Formula  Space group  Functional  Result
orthorhombic copper(II) tantalate  -  DFT-r2SCAN  rms displacement along one axis at 298 K (Cu) 0.069 Å; rms displacement along one axis at 298 K (Ta) 0.064 Å; rms displacement along one axis at 298 K (O) 0.076 Å
MnPd2Cu5  Pbam  DFT-r2SCAN  resistivity times mean free path along worst axis 17.5 ×10⁻¹⁶ Ω m²